Simulation summary

ordered LiI0.5Br0.5 (I-42d, no. 122); r2SCAN+rVV10; magnetic moment: 0.0 μ_B/atom
BeIrSi (F-43m, no. 216); r2SCAN; magnetic moment: 0.0 μ_B/atom
CsCu2AsO4 (I4/mcm); r2SCAN; magnetic moment: 0.0 μ_B/atom
niccolite (nickel arsenide), under 15 GPa pressure; PET-MAD-S 1.6 (machine-learned potential); lowest zone-centre optic mode frequency (negative when imaginary): 153.4 cm⁻¹
Li2Se4SiZn (P2_1/c, no. 14); HSEsol; E_f: -0.9 eV per atom
fluorite-type magnesium fluoride (Fm-3m, no. 225); r2SCAN; E_f: -3.7 eV per atom [experiment: MgF2 (sellaite, P42/mnm): formation enthalpy = -1102 kJ/mol, or -3.807 eV/atom (298 K)]
zinc oxide (ZnO), under 7.5 GPa pressure; PBEsol; orientationally averaged effective hole mass (harmonic average): 0.423 m_e [experiment: ZnO (wurtzite, P63mc) at ambient pressure: hole mass = 0.59 m_e]
AgNaCl2 (R-3m), on the lattice of AgCuCl2; LAK; calculated minimum direct band gap: 4.167 eV